When monoclinic Ta₂Ir₃Co₃ in Pm is calculated with MVS (remark: doubtful: the cells may be in different spin or electronic states, so their differences needn't come from the stated change), the mean density of states in a window of roughly ±0.2 eV centred on EF is 0.653 states/eV per atom.
When rhombohedral Sc₂IrNi₃ in R-3m is calculated with TM, the mean density of states in a window of roughly ±0.2 eV centred on EF is 0.953 states/eV per atom.
We ran HISS on hexagonal lutetium monotelluride in P-6m2 (on the lattice of HfTe) and found that its mean density of states in a window of roughly ±0.2 eV centred on EF is 0.735 states/eV per atom and its mean Fermi speed is 4.918 10⁵ m/s.
We ran rVV10 on orthorhombic TiGaSi in Cmcm (-0.8% uniaxial strain along [010]) and found that its mean density of states in a window of roughly ±0.2 eV centred on EF is 0.520 states/eV per atom.
We ran DFT-HSE06 on tetragonal TaZn in P4/mmm and found that its mean density of states in a window of roughly ±0.2 eV centred on EF is 0.324 states/eV per atom, its mean Fermi speed is 8.205 10⁵ m/s, its shear modulus (VRH average) is 81.51 GPa, its Young's modulus (Voigt–Reuss–Hill average) is 209.3 GPa, its elastic modulus C11 is 322.3 GPa and its elastic modulus C12 is 72.01 GPa.
We ran DFT-PBEsol on monoclinic MnNi₅ in C2/m and found that its mean density of states in a window of roughly ±0.2 eV centred on EF is 1.354 states/eV per atom, its spin polarisation near the Fermi level is -28.46 % and its maximum site-projected spin moment is 2.768 μ_B.
When cubic Ni₃In in Pm-3m is calculated with WC, the mean density of states in a window of roughly ±0.2 eV centred on EF is 1.027 states/eV per atom, the mean Fermi speed is 2.315 10⁵ m/s, the spin polarisation near the Fermi level is -47.38 % and the maximum site-projected spin moment is 0.255 μ_B.
We ran HSE03 on orthorhombic yttrium monocarbide in Cmcm and found that its mean density of states in a window of roughly ±0.2 eV centred on EF is 0.359 states/eV per atom and its mean Fermi speed is 5.573 10⁵ m/s.
When NbSe2 in P42/mnm (at 2.5 GPa) is calculated with DFT-PBEsol, the mean density of states in a window of roughly ±0.2 eV centred on EF is 0.610 states/eV per atom.
We ran mBEEF on rhombohedral GaAlO₂ in R-3m (-2.4% uniaxial strain along [1-100]) and found that its mean density of states in a window of roughly ±0.2 eV centred on EF is 0.021 states/eV per atom, its strain-induced change in total energy is 5.879 meV atom⁻¹ and its uniaxial stress σ (positive in tension) is -8.498 GPa.
We ran DFT (LDA) on tetragonal Zr₂Al in I4/mcm (+4.5% uniaxial strain along [100]) and found that its mean density of states in a window of roughly ±0.2 eV centred on EF is 1.238 states/eV per atom.
When the orthorhombic YScPd (001) surface in Pnma (16.6 Å film) is calculated with DFT-PBEsol, the mean density of states in a window of roughly ±0.2 eV centred on EF is 1.216 states/eV per atom.